Computed values

Q: What does PBEsol+DMFT give for CrMnAsP in P21 (m/n superlattice, m = 2, n = 2)?
A: The electronic heat capacity coefficient γ is 33.988 mJ/(mol K²).

Q: What does DFT-r2SCAN give for Mg3RuO6 in R-3?
A: The isochoric heat capacity (50 K) is 16 J/(mol K), the isochoric heat capacity (100 K) is 64 J/(mol K), the isochoric heat capacity (200 K) is 147 J/(mol K), the isochoric heat capacity (298 K) is 189 J/(mol K), the isochoric heat capacity (600 K) is 231 J/(mol K) and the isochoric heat capacity (1000 K) is 243 J/(mol K).

Task: estimate the r²SCAN+rVV10 result for Rb2NaP in P63/mmc.
Answer: vibrational entropy (50 K) 32.4 J/(mol K), vibrational entropy (100 K) 78.0 J/(mol K), vibrational entropy (200 K) 139.2 J/(mol K), vibrational entropy (298 K) 177.6 J/(mol K), vibrational entropy (600 K) 246.4 J/(mol K) and vibrational entropy (1000 K) 296.8 J/(mol K)

Task: estimate the r²SCAN, harmonic, at constant volume result for Ca2InN in Cmcm.
Answer: harmonic heat capacity at 298 K by r2SCAN 89.6 J/(mol K)

Task: estimate the r²SCAN+rVV10 result for a-Al2O3-Lu2O3 (molar ratio 68:32) (remark: a learned potential made the glass).
Answer: vibrational entropy at 300 K 2.02 k_B per atom and zero-point energy 80.3 meV/atom

Task: estimate the PBEsol+DMFT result for Ti2ZrZn3 in P4/mmm.
Answer: electronic heat capacity coefficient γ 3.750 mJ/(mol K²)

Q: What does DFT-r2SCAN give for Ti3Rh in Immm?
A: The energy above hull is 24 meV/atom, the cohesive energy is 5.35 eV/atom, the states at Fermi level is 0.85 per eV per atom, the unenhanced Sommerfeld coefficient is 8.04 mJ/(mol K²) and the density is 6.56 g/cm³.

Q: What does r²SCAN+DMFT at 600 K with a fixed double counting give for Ni2Pd3 in P4/mmm?
A: The magnetic ions' share of the states at the poorer edge of the gap by DMFT, taken as 0 if there is no gap or a wide band sets it is 0.00 % and the electronic heat capacity coefficient by DMFT is 43.5 mJ/(mol K²).

Task: estimate the DFT-r2SCAN result for Y3Cu6Ga5 in Immm.
Answer: energy above hull 10 meV/atom, cohesive energy 4.03 eV/atom, states at Fermi level 0.47 per eV per atom, unenhanced Sommerfeld coefficient 15.7 mJ/(mol K²) and density 7.18 g/cm³

Q: What does DFT-r2SCAN give for Mg2Ir2Zn3 in C2/m?
A: The energy above hull is 90 meV/atom, the cohesive energy is 3.44 eV/atom, the states at Fermi level is 0.26 per eV per atom, the unenhanced Sommerfeld coefficient is 4.34 mJ/(mol K²), the density is 9.32 g/cm³ and the formation energy with spin-orbit coupling is -0.268 eV/atom.

Q: What does PBEsol+DMFT give for a (001)-oriented film of NiCu (thickness ≈ 12 Å)?
A: The electronic heat capacity coefficient γ is 32.00 mJ/(mol K²).

Q: What does DFT-r2SCAN give for LaNi3Al2 in P6/mmm?
A: The energy above hull is 47 meV/atom, the cohesive energy is 4.69 eV/atom, the states at Fermi level is 0.54 per eV per atom, the unenhanced Sommerfeld coefficient is 7.56 mJ/(mol K²) and the density is 6.53 g/cm³.

Task: estimate the DFT-r2SCAN result for ScTi2Pt3 in P2/m.
Answer: energy above hull 61 meV/atom, cohesive energy 6.13 eV/atom, states at Fermi level 0.58 per eV per atom, unenhanced Sommerfeld coefficient 8.22 mJ/(mol K²), density 12.45 g/cm³ and formation energy with spin-orbit coupling -1.043 eV/atom

Q: What does DFT-r2SCAN give for HfFeRuGe in F-43m?
A: The isochoric heat capacity (50 K) is 18.4 J/(mol K), the isochoric heat capacity (100 K) is 56.4 J/(mol K), the isochoric heat capacity (200 K) is 85.2 J/(mol K), the isochoric heat capacity (298 K) is 92.8 J/(mol K), the isochoric heat capacity (600 K) is 98.0 J/(mol K) and the isochoric heat capacity (1000 K) is 99.2 J/(mol K).

Q: What does DFT-r2SCAN give for Ni3RhZn in P21/m?
A: The energy above hull is 95 meV/atom, the cohesive energy is 4.25 eV/atom, the states at Fermi level is 0.87 per eV per atom, the unenhanced Sommerfeld coefficient is 10.20 mJ/(mol K²) and the density is 9.76 g/cm³.

Task: estimate the r²SCAN+rVV10 result for amorphous Si78Al22 oxynitride with 64% N (remark: a learned potential made the glass).
Answer: vibrational entropy at 300 K 1.35 k_B per atom and zero-point energy 106 meV/atom